With r2SCAN with spin–orbit coupling, we obtain for luzonite-type GaIn3As4 [P-43m] (remark: The undoped crystal's own electrons and holes change the coefficient by 10 μV/K or more up to 10¹⁸ per cm³ at 300 K, up to 10¹⁹ at 600 K and up to 10¹⁹ at 900 K, and the second set's often at heavier doping and lower temperature too. Those values, of which some even have their sign reversed, hang on the gap, and on giving electrons and holes the same relaxation time. r2SCAN usually makes a gap too narrow. HSE06 gives these bands a gap of 0.48 eV) a undoped carriers of each sign (300 K) of 3.2e+16 per cm³, a undoped carriers of each sign (600 K) of 5.5e+17 per cm³ and a undoped carriers of each sign (900 K) of 2.1e+18 per cm³.